MoTi4Sr5O15 (Cmmm) was studied in r2SCAN+U, where its conventional cell volume (Z = 2) equals 607.0 Å³.
Within r2SCAN, SiC (Cm) is found to have a conventional cell volume (Z = 6) of 126.5 Å³.
Within r2SCAN, Cr2Nb2C3 (C2/m) is found to have a conventional cell volume (Z = 2) of 155.7 Å³.
Within r2SCAN+rVV10, In2Ba5Sb (I4/mcm) is found to have a conventional cell volume of 1343 Å³ and a number of formula units Z of 4.
Within r2SCAN, MgRbAs (P4/nmm) is found to have a conventional cell volume of 172.1 Å³ and a number of formula units Z of 2.
W3GeSi5 (Cm) was studied in PET-OMAD-S (machine-learned potential), where its conventional cell volume (Z = 2) equals 245.4 Å³.
C22H18N2O2S4 (P2_1/c) was studied in HSE06+D3(BJ), where its conventional cell volume equals 1050 Å³ and its number of atoms in the cell equals 96.
Within r2SCAN, Ag4Au (R-3m) is found to have a conventional cell volume (hexagonal axes, 15 atoms) of 259.5 Å³.